SevenNet-0 (machine-learned potential) predicts that SnGeSi$_6$ (Pmm2, no. 25) (applied [010]–[001] shear of +4.5%) has a lowest optical phonon at the zone centre (negative if imaginary) of 78.37 cm⁻¹.

GGA-PBEsol predicts that the titanium zinc indium nitride Ti$_4$ZnInN$_2$ (P-6m2, no. 187) (under uniaxial strain of -1% in the [1-100] direction) has a lowest optical phonon at the zone centre (negative if imaginary) of 78.46 cm⁻¹.

GGA-PBEsol gives LiBiS2 (R-3m) (-1.5% biaxial strain in the (0001) plane) a lowest optical phonon at the zone centre (negative if imaginary) of 105.4 cm⁻¹, a mean electronic relative permittivity of 10.10 and a long-wavelength refractive index (mean over directions) of 3.177.

SevenNet-l3i5 (machine-learned potential) predicts that Ca4CoCuAg2N2 (I4/mmm) has a lowest optical phonon at the zone centre (negative if imaginary) of 38.45 cm⁻¹.

MACE-MPA-0 (machine-learned potential) predicts that LaZn2Ge2 (C2/m) has a lowest optical phonon at the zone centre (negative if imaginary) of 39.98 cm⁻¹.

SOGGA predicts that the lithium magnesium mercury arsenide Li$_2$MgHgAs$_2$ (P-4m2, no. 115) has a lowest optical phonon at the zone centre (negative if imaginary) of 61.47 cm⁻¹.

r²SCAN predicts that Li$_3$PSe$_3$S (Cm, no. 8) has a lowest optical phonon at the zone centre (negative if imaginary) of 64.18 cm⁻¹.

PET-MAD-S 1.6 (machine-learned potential) predicts that SrInF6 (Fm-3m) (on the lattice of CaInF6) has a lowest optical phonon at the zone centre (negative if imaginary) of -106.7 cm⁻¹.